Simulation summary

Calculations on Ca2MgY3Te3Se3 [Cm] with r2SCAN meta-GGA yield a unit cell volume (Z = 2) of 642.4 Å³.
With MACE-MPA-0 (machine-learned potential), we obtain for face-centered cubic thallium a unit cell volume (4 atoms) of 125.2 Å³.
With r2SCAN meta-GGA, we obtain for AlAgBa2 [R3m, no. 160] a unit cell volume (hexagonal axes) of 519.8 Å³ and a number of atoms in the cell of 12.
Calculations on Zn4SbTe2I [I-42m, no. 121] with r2SCAN meta-GGA yield a unit cell volume (16 atoms) of 475.4 Å³.
With DFT (PBEsol), we obtain for AlGaIn2As4 [Pmm2, no. 25] a unit cell volume of 202.8 Å³ and a number of formula units Z of 1.
With optB88-vdW, we obtain for Ta2Hf5 [I4/mmm] a unit cell volume (14 atoms) of 294.2 Å³.
With MS-B86bl, we obtain for Ga2IrTi5 [I4/mmm, no. 139] a unit cell volume of 248.9 Å³ and a number of atoms in the cell of 16.
Calculations on Cs2ScO6Cl [Fm-3m] with DFT (PBEsol) yield a unit cell volume of 548.5 Å³ and a number of atoms in the cell of 40.
With rVV10, we obtain for CH4N2O [Pnma, no. 62] a unit cell volume of 259.5 Å³ and a number of atoms in the cell of 32.
With r2SCAN meta-GGA, we obtain for SbTe2 [C2/m, no. 12] a unit cell volume (12 atoms) of 400.2 Å³.
Calculations on LaIrSi3 [I4mm] with r2SCAN meta-GGA yield a unit cell volume (Z = 2) of 181.4 Å³.
Calculations on disilicon carbide [Fd-3m, no. 227] with r2SCAN meta-GGA yield a unit cell volume (48 atoms) of 529.9 Å³.
Calculations on In4NPAs2 [P-4m2, no. 115] with PET-OMAD-S (machine-learned potential) yield a unit cell volume of 190.6 Å³ and a number of atoms in the cell of 8.
With rMS-RPBEl, we obtain for Nb3W5 [Im-3m] a unit cell volume (Z = 2) of 263.0 Å³ and a volume per atom of 16.44 Å³.
With DFT (PBEsol), we obtain for Pd2Fe6LaNaSb24 [R-3, no. 148] a unit cell volume (hexagonal axes) of 2279 Å³, a number of atoms in the cell of 102 and a volume per atom of 22.34 Å³.
With r2SCAN meta-GGA, we obtain for C40 titanium disilicide a unit cell volume (Z = 3) of 125.8 Å³ and a volume per atom of 13.98 Å³.
Calculations on BaSrI2Cl2 [R3m] with r²SCAN+D3(BJ)-ATM yield a unit cell volume (hexagonal axes) of 685.0 Å³ and a number of formula units Z of 3.
Calculations on Mn3InGaAs4 [Pm] with r²SCAN+rVV10 yield a unit cell volume of 1403 Å³, a number of atoms in the cell of 72 and a volume per atom of 19.48 Å³.
With HSE06 hybrid DFT, we obtain for TiBaAs2O8 [C2/m, no. 12] a unit cell volume of 360.3 Å³, a number of formula units Z of 2 and a volume per atom of 15.01 Å³.
With DFT-LDA, we obtain for bct Sn [I4/mmm] a unit cell volume (2 atoms) of 51.42 Å³.
With GFN1-xTB (tight binding), we obtain for AlIn3P4 [R3m, no. 160] a unit cell volume (hexagonal axes) of 602.6 Å³ and a number of formula units Z of 3.
With r2SCAN meta-GGA, we obtain for Zn15Ag2Th2 [R-3m, no. 166] a unit cell volume (hexagonal axes) of 928.0 Å³ and a number of formula units Z of 3.
Calculations on BiAsS3 [Pmn21, no. 31] with r²SCAN+D3(BJ) yield a unit cell volume (Z = 4) of 479.9 Å³ and a volume per atom of 24.00 Å³.
With r2SCAN meta-GGA, we obtain for AuRb2Cl [R-3m, no. 166] a unit cell volume (hexagonal axes, 12 atoms) of 468.4 Å³.
Calculations on Rh3MnSc2 [Cmmm, no. 65] with PET-OMat-S (machine-learned potential) yield a unit cell volume of 190.7 Å³ and a number of formula units Z of 2.
Calculations on Heusler Ni2ZrIn [Fm-3m] with r2SCAN meta-GGA yield a unit cell volume of 246.4 Å³ and a number of formula units Z of 4.
With PET-OMat-S (machine-learned potential), we obtain for Hg2CdSTe2 [Cmc21, no. 36] a unit cell volume (Z = 4) of 792.1 Å³.
With CHGNet 0.3.0 (machine-learned potential), we obtain for CsSbF6 [R-3] a unit cell volume (hexagonal axes) of 496.4 Å³ and a number of atoms in the cell of 24.
With r2SCAN meta-GGA, we obtain for Ag4AsSe5 [I4, no. 79] a unit cell volume of 418.8 Å³ and a number of formula units Z of 2.
With r²SCAN+rVV10, we obtain for RuTeS [Pmn21] a unit cell volume (6 atoms) of 114.2 Å³.
Calculations on BiPtS3 [P3] with r²SCAN+rVV10 yield a unit cell volume (Z = 15) of 1700 Å³.
Calculations on Ni5Sr5NaO15 [P1, no. 1] with r²SCAN+U yield a unit cell volume (Z = 1) of 318.5 Å³.